Computed values

PKU-5 (Al4B6O15), B on Al's site, site 3a at 0 0 0 by DD-RSH-CAM → (+1/0) level relative to the valence band maximum 2.63 eV, (+1/0) level's depth below the conduction band minimum 7.81 eV, (0/-1) level relative to the valence band maximum 7.87 eV, (0/-1) level's depth below the conduction band minimum 2.56 eV, (-1/-2) level relative to the valence band maximum 8.99 eV, (-1/-2) level's depth below the conduction band minimum 1.45 eV
SrMnBi2 (space group I4/mmm), dilute Hf solute by r2SCAN+rVV10 (remark: it replaces Mn; with a chemical potential of -0.19 eV for the replaced atom) → enthalpy of dissolution of the solute from its elemental form 0.48 eV